Simulation summary

Compound & Symmetry & Functional & Result \\
\hline
KYO2 & R-3m & r2SCAN+rVV10 & conventional cell volume (hexagonal axes) 190.0 Å³; number of atoms in the cell 12 \\
Sn5CdS6 & C2/m & r²SCAN & conventional cell volume 581.3 Å³; number of formula units Z 2; volume per atom 24.22 Å³ \\
HfTi2Sb & Cmcm & GGA-PBEsol & conventional cell volume 303.5 Å³; number of atoms in the cell 16 \\
Sc2Pd3Ga & P-3m1 & r²SCAN & conventional cell volume (Z = 2) 199.0 Å³ \\
Ba6ZrO8 & Fm-3m & r²SCAN & conventional cell volume (60 atoms) 1251 Å³ \\
spinel MgSc2Te4 & - & HSEsol & conventional cell volume (56 atoms) 1722 Å³; volume per atom 30.75 Å³ \\
Y4Ir2Pd & C2/m & HSE & conventional cell volume 318.6 Å³; number of atoms in the cell 14; volume per atom 22.75 Å³ \\
BiMoO4 & Cmcm & r²SCAN & conventional cell volume 325.0 Å³; number of formula units Z 4 \\
Ta2TiNi3Al18 & C2 & HSE & conventional cell volume 720.4 Å³; number of formula units Z 2 \\
RuIn3 & P42/mnm & BLYP & conventional cell volume 394.6 Å³; number of atoms in the cell 16 \\
ordered W0.5Mo0.5 & Cmmm & PET-OMat-S (machine-learned potential) & conventional cell volume 191.8 Å³; number of atoms in the cell 12 \\
Mg2HgZnS4 & P3m1 & PET-OMat-S (machine-learned potential) & conventional cell volume 186.2 Å³; number of formula units Z 1 \\
ScAg2Au8 & C2/m & r²SCAN & conventional cell volume (22 atoms) 387.6 Å³; volume per atom 17.62 Å³ \\
CaFe4Sb12 & Im-3 & r²SCAN & conventional cell volume (Z = 2) 778.6 Å³ \\
AgSbSn & R-3m & DFT-LDA & conventional cell volume (hexagonal axes, Z = 6) 441.8 Å³ \\
Li3Mn2P2F & I4mm & r²SCAN & conventional cell volume (16 atoms) 226.7 Å³ \\
Sr2HfZrS6 & I4/m & MACE-MPA-0 (machine-learned potential) & conventional cell volume 480.7 Å³; number of formula units Z 2 \\
Li3MgZn & Cmcm & r²SCAN & conventional cell volume 357.0 Å³; number of formula units Z 4 \\
GeHf2O6 & C2 & SevenNet-l3i5 (machine-learned potential) & conventional cell volume (Z = 2) 377.1 Å³ \\
KLi & Pm-3m & SCAN & conventional cell volume 91.77 Å³; number of formula units Z 1 \\
Ir2PtNi & I-4m2 & MACE-MPA-0 (machine-learned potential) & conventional cell volume (Z = 2) 111.5 Å³; volume per atom 13.94 Å³ \\
GaCr2VO6 & R3 & r2SCAN+U & conventional cell volume (hexagonal axes, Z = 3) 295.2 Å³ \\
Y3CSb & Pm-3m & r²SCAN & conventional cell volume 115.5 Å³; number of atoms in the cell 5; volume per atom 23.11 Å³ \\
ordered K0.5Na0.5F & Fd-3m & r2SCAN+rVV10 & conventional cell volume (64 atoms) 958.7 Å³; volume per atom 14.98 Å³ \\
Li4Ti3O8 & P2 & r²SCAN & conventional cell volume 139.2 Å³; number of formula units Z 1 \\
Zr6FeAl2 & P-62m & r²SCAN & conventional cell volume (Z = 1) 182.5 Å³ \\
NaCa2PuTe4 & P2/m & r2SCAN+rVV10 & conventional cell volume (Z = 1) 255.7 Å³ \\
LuUCl8 & I-4 & r2SCAN+U & conventional cell volume 491.6 Å³; number of atoms in the cell 20 \\
Na2LiPt3 & R-3m & GGA-PBE & conventional cell volume (hexagonal axes, Z = 3) 320.8 Å³; volume per atom 17.82 Å³ \\
HfGe4SiN8 & C2/m & GGA-PBE & conventional cell volume 296.0 Å³; number of atoms in the cell 28 \\
ordered InP0.25As0.5Sb0.25 & Cm & PET-OMat-S (machine-learned potential) & conventional cell volume (16 atoms) 487.6 Å³ \\
PdBrF & P3m1 & r²SCAN & conventional cell volume (9 atoms) 188.5 Å³ \\